Computed values

At the r2SCAN level, Cu2Ag (space group Cmcm) shows an EPC constant λ of 0.201 and an electron mean free path at 300 K of 27.82 nm.
At the PBEsol level, BOs (space group Immm) shows an EPC constant λ of 0.304 and an electron mean free path at 300 K of 12.80 nm.
At the PBEsol level, AgBaGeIn₂ (space group Imm2) (at the lattice parameters of BaMgIn₂Ge) shows an EPC constant λ of 0.512 and an electron mean free path at 300 K of 6.936 nm.
According to PBEsol, AgIrSc₂ (space group Fm3̄m) has an EPC constant λ of 0.249 and an electron mean free path at 300 K of 10.37 nm.
At the PBEsol level, RuTi₂ (space group Cmcm) shows an EPC constant λ of 0.506 and an electron mean free path at 300 K of 6.536 nm.
According to r2SCAN, C₂MoTa₂V (space group Pm) has an EPC constant λ of 0.348 and an electron mean free path at 300 K of 6.969 nm.
At the r2SCAN level, Ir3Zn (space group Cmmm) shows an EPC constant λ of 0.630 and an electron mean free path at 300 K of 4.235 nm.
At the r2SCAN level, La2Rh (space group Pnnm) shows an EPC constant λ of 0.885 and an electron mean free path at 300 K of 2.581 nm.
According to r2SCAN, Ir₂MoTa (space group Pmmm) has an EPC constant λ of 0.579 and an electron mean free path at 300 K of 7.222 nm.